First-principles data

## epsilon-iron oxyhydroxide
r2SCAN+U results
unit cell volume (Z = 2): 66.64 Å³
volume per atom: 8.330 Å³